{"formula": "LiTbSe2", "sg": "R-3m", "case": "F on Se's site, in the growth that favours it most", "xc": "r2SCAN with HSE06 band edges", "remark": "further charges may be stable", "formation energy with the Fermi level at midgap [eV]": -0.05}
{"formula": "Cr₂Ca₂O₇", "sg": "C2/m", "xc": "r2SCAN with spin–orbit coupling", "magnetocrystalline anisotropy K [MJ/m³]": 0.0077, "MCA energy [meV per magnetic atom]": 0.0038}
{"formula": "C₁₈H₁₆CdN₁₄O₂", "sg": "P1̄", "xc": "r2SCAN+rVV10", "shear modulus [GPa]": 8.4, "Young's modulus E [GPa]": 22.7, "transverse contraction ratio": 0.35, "ρ [g/cm3]": 1.96, "incompressibility K [GPa]": 18.4, "universal elastic anisotropy (AU)": 9.0}
{"formula": "AlBr₂", "sg": "C2/m", "xc": "HSE06+D3", "atomic volume [Å³ per atom]": 34.8}
{"formula": "ScNaGeBr₃Cl₃", "sg": "P1", "xc": "PBEsol", "static k value": 12.6}
{"formula": "In₂CdS₄", "sg": "R3̄m", "case": "at the lattice parameters of CdBi₂S₄", "experiment": "unstrained In2CdS4 (spinel, Fd-3m): band gap = 2.28 eV (300 K, indirect, allowed, optical)", "xc": "r2SCAN+D3(BJ)", "theoretical energy band gap [eV]": 1.03}
{"formula": "C₁₃H₉CdNO₄", "sg": "C2/c", "xc": "r2SCAN+rVV10", "E_hull [meV per atom]": 181, "cohesive energy Ec [eV/atom]": 5.27, "ρ [g/cm3]": 1.95}
{"formula": "MgCaSrF₆", "sg": "P3̄1c", "xc": "r2SCAN", "theoretical minimum direct band gap [eV]": 7.67}
{"formula": "ScPtSn", "sg": "F-43m", "xc": "r2SCAN", "room-temperature resistivity [μΩ-cm]": 28.7}
{"formula": "PtSrP₂", "sg": "Cmcm", "xc": "r2SCAN", "zz component of the Sr electric-field-gradient tensor in its principal axis system [×10²¹ V/m²]": -2.42, "ηQ(Sr)": 0.57, "Sr quadrupolar coupling constant CQ (absolute value) [MHz]": 17.8, "Sr NQR frequency ν_NQR (highest line) [MHz]": 2.90, "zz component of the P electric-field-gradient tensor in its principal axis system [×10²¹ V/m²]": 6.24, "ηQ(P)": 0.21}
{"formula": "MnNi6Ir2", "sg": "P-1", "xc": "r2SCAN", "magnitude of the Mn spin magnetic moment with spin-orbit coupling [Bohr magnetons]": 3.46, "magnitude of the Ni spin magnetic moment with spin-orbit coupling [Bohr magnetons]": 0.79, "magnitude of the Ir spin magnetic moment with spin-orbit coupling [Bohr magnetons]": 0.28, "total spin magnetization with SOC [μB per formula unit]": 8.42}
{"formula": "LiHfAl6", "sg": "P4/mmm", "xc": "r2SCAN", "bulk elastic modulus [GPa]": 91}
{"formula": "Hg₃Mg₂Te₅", "sg": "I4̄m2", "xc": "SevenNet-l3i5 (machine-learned potential)", "atomic volume [Å³ per atom]": 36.2}
{"formula": "Y3Te2", "sg": "R-3m", "case": "start: PBEsol", "xc": "G₀W₀@PBEsol", "electron lifetime at 2 eV (G0W0 on PBEsol) [fs]": 3.8, "electron inelastic mean free path at 2 eV (G0W0 on top of PBEsol) [nm]": 1.2, "PBEsol+G0W0 quasiparticle lifetime of holes 2 eV below the Fermi level [fs]": 3.2, "hot-hole inelastic scattering length at 2 eV by G0W0 starting from PBEsol [nm]": 1.0, "electron inelastic mean free path at 5 eV (G0W0 on top of PBEsol) [nm]": 0.5}
{"formula": "La₃N₂", "sg": "R3̄m", "case": "at the lattice parameters of Y₃N₂", "xc": "r2SCAN+D3(BJ)", "average distance from each atom to its closest neighbor [Å]": 2.505, "avg. 1NN shell distance (La site) [Å]": 2.537}
{"formula": "Ca3SeS2", "sg": "P-3m1", "case": "interstitial Se", "xc": "r2SCAN with HSE06 band edges", "no. of unpaired electrons for defect charge +2": 0.00, "no. of unpaired electrons for defect charge +1": 1, "no. of unpaired electrons for defect charge 0": 0.00}
{"formula": "Sc₄La₂Ge₃O₂", "sg": "I4/mmm", "xc": "r2SCAN", "interband ε2 at 3 eV": 11, "interband ε2 at 5 eV": 7.6}
{"formula": "Sb₂Se₂S", "sg": "R3m", "xc": "r2SCAN+rVV10", "magnetic moment per atom [μ_B/atom]": 0.00}
{"formula": "InAl₂Fe₃Co₆", "sg": "Immm", "case": "uniaxial strain ∥ [100]: -2.25%", "xc": "PBEsol+DMFT", "max. long-lived d moment (PM state) [Bohr magnetons]": 2.540, "largest equal-time local magnetic moment of any d shell [Bohr magnetons]": 2.752}
{"formula": "C15 Laves phase Pd₂Ba", "sg": "Fd3̄m", "case": "p-type conduction", "xc": "r2SCAN with spin–orbit coupling", "remark": "The undoped crystal's own electrons and holes change the coefficient by 10 μV/K or more up to 10²⁰ per cm³ at 300 K, up to 10²⁰ at 600 K and up to 10²¹ at 900 K, and the second set's often at heavier doping and lower temperature too. Those values, of which some even have their sign reversed, hang on the overlap, and on giving electrons and holes the same relaxation time. HSE06 gives these bands no gap", "Seebeck coefficient S at T = 300 K and doping concentration 1e+18 cm⁻³ [uV/K]": -28, "Seebeck coefficient S at T = 300 K and doping concentration 1e+19 cm⁻³ [uV/K]": -28, "Seebeck coefficient S at T = 300 K and doping concentration 1e+20 cm⁻³ [uV/K]": -26, "Seebeck coefficient S at T = 300 K and doping concentration 1e+21 cm⁻³ [uV/K]": 7}
{"formula": "YCa₁₂Sr₃", "sg": "P4/mmm", "xc": "r2SCAN", "logarithmic volume derivative of the magnetic moment": 0.20, "incompressibility K [GPa]": 17.4}
{"formula": "Co₄TiZr", "sg": "F4̄3m", "xc": "r2SCAN", "Curie temperature [K]": 700, "TMF [K]": 1040, "Weiss constant θ [K]": 1040, "magnon bandwidth [meV]": 755}
{"formula": "Y2MgGe2", "sg": "P4/mbm", "xc": "r2SCAN", "maximum phonon energy [meV]": 32}
{"formula": "AcScTeO6", "sg": "P312", "xc": "r2SCAN with spin–orbit coupling", "r2SCAN band gap with spin-orbit coupling [eV]": 3.61}